DFT results

| compound | space group | system | theory | relative change in the (0001) interplanar spacing [%] |
|---|---|---|---|---|
| Sc₂CI₂ | P3̄m1 | -1.5% equibiaxial strain in (0001) | HSE06+D3 | 0.430 |